PBEsol predicts that Sn2GeSiO8 in I-4 has a cell volume V of 242.1 Å³, a number of atoms in the cell of 24 and a volume per atom of 10.09 Å³.

r2SCAN predicts that CrN2 in Fd-3m has a cell volume of 492.0 Å³ and a number of formula units Z of 8.